Within DFT-r2SCAN, Li2ReH9 in Cm is found to have an energy spacing of the two uppermost valence bands of 0.08 eV.

Within DFT-r2SCAN, ThCdAsN in R-3m is found to have an energy spacing of the two uppermost valence bands of 0.00 eV.

Rb3PbF7 in Cm was studied in DFT-r2SCAN, where its energy spacing of the two uppermost valence bands equals 0.30 eV.

CsGaGeO4 in P63 was studied in DFT-r2SCAN, where its energy spacing of the two uppermost valence bands equals 0.00 eV.

Within DFT-r2SCAN, MgIn2S4 in P4122 is found to have an energy spacing of the two uppermost valence bands of 0.00 eV.

Within DFT-r2SCAN, SrGaF5 in P212121 is found to have an energy spacing of the two uppermost valence bands of 0.00 eV.

LiPrO2 in P21/c was studied in DFT-r2SCAN, where its energy spacing of the two uppermost valence bands equals 0.13 eV.

Within r2SCAN+rVV10, Ba3Sn2O7 in Cmmm is found to have an energy spacing of the two uppermost valence bands of 0.04 eV.